First-principles data

Ru3Ni2 (R-3m) was studied in MACE-MPA-0 (machine-learned potential), where its unit-cell volume (hexagonal axes) equals 194.4 Å³ and its number of atoms in the cell equals 15.
Within HSE06, Cu3Si (P63/mmc) is found to have a unit-cell volume of 96.32 Å³, a number of atoms in the cell of 8 and a volume per atom of 12.04 Å³.
Within PBE+D3(BJ), As2SeTe2 (C2/m) is found to have a unit-cell volume of 510.6 Å³ and a number of formula units Z of 4.
Within r2SCAN, rutile NiF2 is found to have a unit-cell volume (6 atoms) of 66.06 Å³.
Within PBE+D3(BJ), L12 NbRu3 (Pm-3m) is found to have a unit-cell volume (4 atoms) of 57.45 Å³ and a volume per atom of 14.36 Å³.
Within PBE, B1 PbSe is found to have a unit-cell volume of 240.4 Å³ and a number of formula units Z of 4.
LuOs2Si2 (I4/mmm) was studied in PET-OMat-S (machine-learned potential), where its unit-cell volume (10 atoms) equals 165.1 Å³.
K3AuGe4 (Pmmn) was studied in r2SCAN, where its unit-cell volume equals 486.7 Å³ and its number of formula units Z equals 2.